Ta3VSe8 in R-3m by r²SCAN+rVV10 → states at the Fermi level 0.35 per eV per atom
FeCo4Ge in Cmme by r²SCAN → bulk modulus 185 GPa
Ga2TeSeS in Cc by r²SCAN+rVV10 → quadrupole coupling size (S) 23.5 MHz, highest NQR line (S) 12.5 MHz
ordered MoTe0.5Se0.5S in P3m1, T/K = 300 by r²SCAN+rVV10 → cubic forces at classical thermal displacements percent of harmonic 13, four phonon percent of heat carrying phonons scattering 2, tunnelling percent of conductivity 0.00
Sr3Al2VO9 in P-3m1 by r²SCAN → volume 11.0 Å³/atom
MgPb3SnSe5 in R3m by MACE-MPA-0 (machine-learned potential) → volume 27.8 Å³/atom
CuMg(SeO4)2 in P21/c, at 600 K by r²SCAN → lattice thermal conductivity 2.2 W/(m K), isotopically pure lattice thermal conductivity 2.2 W/(m K), lattice thermal conductivity in 100 nm grains 1.9 W/(m K), lattice thermal diffusivity 0.76 mm²/s, isochoric heat capacity 2.96 MJ/(m³ K), heat capacity weighted anharmonic linewidth percent of frequency 4.9
Ti5NbRh6 in Immm by r²SCAN → plasma frequency 3.40 eV, rms Fermi velocity 3.71 ×10⁵ m/s, resistivity times mean free path 18.6 ×10⁻¹⁶ Ω m², lowest plasma frequency 3.15 eV, highest plasma frequency 3.59 eV, resistivity times mean free path along best axis 15.4 ×10⁻¹⁶ Ω m²
A15 Ta3Sn by G0W0 from r²SCAN → lifetime of electrons at 2 eV by G0W0 8.5 fs, inelastic mean free path of electrons at 2 eV by G0W0 5.3 nm, inelastic mean free path of electrons at 5 eV by G0W0 0.55 nm, lifetime of holes at 2 eV by G0W0 4.2 fs, inelastic mean free path of holes at 2 eV by G0W0 1.3 nm
NdMg2Pt in Cmcm by r²SCAN (remark: 4f moments left out) → net magnetic moment 0.00 μB/atom
HfCr2Al5 in I4/mmm by r²SCAN → mean Bader basin volume (Hf) 17.1 Å³, mean Bader basin volume (Cr) 15.4 Å³, mean Bader basin volume (Al) 15.5 Å³
GeSbSe3 in R-3 by rVV10 → bulk modulus 32 GPa